Simulation summary

* Rb2UI2Cl4 (space group I4/mmm): r2SCAN+U band centre from the valence band top (filled shells, I 5p) -1.17 eV, electrons per atom (filled shells, Cl 3p) 5.4, band centre from the valence band top (filled shells, Cl 3p) -2.50 eV
* MoSi2N4 on MoSTe: r2SCAN+rVV10 with HSE06 band edges electron barrier from the lower sheet into the upper -0.382 eV
* Sc<sub>2</sub>VC<sub>3</sub> (space group Pbam): r2SCAN meta-GGA interband ε2 (0.5 eV) 38, interband ε2 (0.75 eV) 36, interband ε2 (1 eV) 25, interband ε2 (1.25 eV) 17, interband ε2 (1.5 eV) 13, interband ε2 (2 eV) 12
* R-3m CdCN<sub>2</sub>(11-20)/R-3m BaGeF<sub>6</sub>(11-20): r2SCAN+rVV10 work of separation 0.455 J/m², shortest distance across 2.50 Å, interface dipole -0.393 eV
* Pb4ZnSe2Te3 (space group R3m), on the lattice of Pb4CdSe2Te3: DFT (PBEsol) lowest optical phonon at the zone centre (negative if imaginary) -29.00 cm⁻¹
* NbSn2 (space group P6222): r2SCAN meta-GGA mean interband ε2 from 800 to 2500 nm 22
* Sc4RhZn2In (space group R-3m): r2SCAN meta-GGA colour CIELAB (L*) 73, colour CIELAB (a*) 2, colour CIELAB (b*) 3, colour CIELAB (C*) 4
* Er<sub>3</sub>Si<sub>5</sub> deposited on InAlAs<sub>2</sub>(110): r2SCAN with HSE06 band edges (remark: this method failed a lab check: a barrier's change between two contacts on one III–V crystal; this method failed a lab check: a barrier's change between two nitrides or other such compounds on Si or Ge; 4f levels left out) electron barrier 0.61 eV, hole barrier 0.75 eV
* Pt<sub>4</sub>Au<sub>2</sub>Si<sub>7</sub> (space group C2/m): r2SCAN meta-GGA unscreened plasma energy of free electrons 3.67 eV, least unscreened plasma energy over polarisations 1.57 eV, lowest plasmon 19.07 eV, sunlight absorbed by an opaque piece 44 %, daylight through a 10 nm film 25 %, width of hyperbolic range 0.27 eV
* Cs2Rb3Br5 (space group C2/m), interstitial H: DD-RSH-CAM transition level above valence band (+1/-1) 4.75 eV, transition level below conduction band (+1/-1) 2.67 eV
* Im-3m Ir<sub>3</sub>Ge<sub>7</sub>(110)/Cmc2<sub>1</sub> Mg<sub>2</sub>PN<sub>3</sub>(100): r2SCAN+rVV10 (remark: this method failed a lab check: work of separation) work of separation 1.49 J/m²
* ordered Sn<sub>0.75</sub>Ge<sub>0.25</sub>Se (space group Pm): r2SCAN+rVV10 and r2SCAN elastic constant (C44) 18.2 GPa, elastic constant (C55) 21.0 GPa, elastic constant (C66) 35.9 GPa, elastic constant (C15) -0.6 GPa, elastic constant (C25) 1.0 GPa, elastic constant (C35) 1.2 GPa
* RbNpI<sub>4</sub> (space group P-1): r2SCAN+rVV10 cohesive energy 3.39 eV/atom, density 4.80 g/cm³, formation energy with spin-orbit coupling -1.406 eV/atom
* ZrNb<sub>2</sub>Mn<sub>3</sub> (space group P4/mmm): r2SCAN meta-GGA wavelength (dip in reflectance) 410 nm, reflectance (dip in reflectance) 46 %
* Cr<sub>2</sub>GeN (space group Cmcm): r2SCAN meta-GGA field gradient Vzz (Cr) 1.12 ×10²¹ V/m², field gradient's asymmetry (Cr) 0.09, quadrupole coupling size (Cr) 4.05 MHz, highest NQR line (Cr) 2.03 MHz, field gradient Vzz (Ge) -15.8 ×10²¹ V/m², field gradient's asymmetry (Ge) 0.23
* ordered Hg<sub>0.5</sub>Cd<sub>0.5</sub>SnSb<sub>2</sub> (space group I-4): HSE06, intrinsic part, bands filled at 300 K spin Hall conductivity in HSE06 11 ħ/e S/cm, spin Hall conductivity in HSE06 with the spin along its own flow 17 ħ/e S/cm
* Ag2AsSe3 (space group Imm2): r2SCAN+rVV10 elastic constant (C44) 13.9 GPa, elastic constant (C55) 10.2 GPa, elastic constant (C66) 1.0 GPa
* Mo<sub>31</sub>W<sub>19</sub>Ti<sub>10</sub>B<sub>40</sub> glass (at.%): r2SCAN meta-GGA (remark: a learned potential made the glass; this method failed its lab check) total thermal conductivity at 300 K 4.75 W/(m K), electronic thermal conductivity at 300 K 4.21 W/(m K), vibrational thermal conductivity at 300 K 0.54 W/(m K)
* Zr2Hf4TaMoGe4 (space group I4mm): N12 volume 18.1 Å³ per atom
* NaLaCl<sub>4</sub> (space group C2/c): r2SCAN+rVV10 hole mass (along b) 1.2 m_e, hole mass (at 7° from the normal to the bc plane) 4.0 m_e, hole mass (at 7° from c) 6.9 m_e
* Si<sub>31</sub>Te<sub>69</sub> glass (at.%): r2SCAN+rVV10 (remark: a learned potential made the glass) density 4.454 g/cm³, Young's modulus 16.815 GPa, mean coordination 2.670, mean bond length 2.559 Å, formation energy 0.024 eV/atom
* Fr<sub>3</sub>MnBr<sub>5</sub> (space group I4/mcm): r2SCAN+U+rVV10 effective density of valence states at 300 K 2.3e+20 per cm³, distance to the next valence band of its spin 0.00 eV, distance to the valence top of the other spin 0.06 eV
* K<sub>3</sub>TlY<sub>2</sub>O<sub>6</sub> (space group C2/m): r2SCAN + spin-orbit coupling valence spin splitting 0.00 meV, valence spin splitting coefficient α 0.00 eV Å, conduction spin splitting 0.00 meV, conduction spin splitting coefficient α 0.00 eV Å
* LuMo<sub>6</sub>Se<sub>8</sub> (space group R-3): r2SCAN meta-GGA interband ε2 (3 eV) 13, interband ε2 (5 eV) 13
* Ca<sub>2</sub>ScZn<sub>3</sub> (space group Cmmm): r2SCAN meta-GGA plasma frequency 4.07 eV, rms Fermi velocity 5.04 ×10⁵ m/s, resistivity times mean free path 16.0 ×10⁻¹⁶ Ω m², lowest plasma frequency 3.31 eV, highest plasma frequency 4.48 eV, resistivity times mean free path along best axis 14.1 ×10⁻¹⁶ Ω m²
* 4H-Ge (space group P6<sub>3</sub>/mmc), under uniaxial strain of -2.4% in the [11-20] direction: SG4 energy relative to the unstrained cell 5.281 meV/atom, uniaxial stress, positive in tension -3.147 GPa
* CuMnTeO<sub>6</sub> (space group Pna2<sub>1</sub>): r2SCAN+U largest atomic moment 2.60 μB, magnetisation 0.00 T, lead of parallel spins over the best other order -5 meV per magnetic atom
* Ca<sub>12</sub>Pd<sub>6</sub>Sn (space group Im-3): r2SCAN meta-GGA site moments (Pd) 0.04 μB, site moments (Sn) -0.03 μB
* CsNa2Sb (space group Fm-3m): HSE06+D3 magnetic moment 0.00 μB per atom
* YBiRuO6 (space group P-31c): r2SCAN meta-GGA mean spins with what they induce (Ru) 2.09 μB
* m-ZrO<sub>2</sub>, Y<sub>Zr</sub>-Y<sub>Zr</sub>: r2SCAN meta-GGA (remark: the host may rearrange around Y_Zr–Y_Zr(+1)) transition level above valence band (+1/0) -0.14 eV
* VSbO<sub>2</sub>Cl (space group P2<sub>1</sub>/m): r2SCAN+U field gradient Vzz (V) 4.65 ×10²¹ V/m², field gradient's asymmetry (V) 0.49, quadrupole coupling size (V) 5.85 MHz, highest NQR line (V) 1.22 MHz, field gradient Vzz (Sb) -33.6 ×10²¹ V/m², field gradient's asymmetry (Sb) 0.65